Simulation summary

| compound | space group | theory | remark | formation energy referenced to the Fm-3m phases of SrTe and PbTe [meV per atom] |
|---|---|---|---|---|
| Sr3PbTe4 | Pm-3m | PBEsol | doubtful: the cell and its end members may not have kept one structure | 13.21 |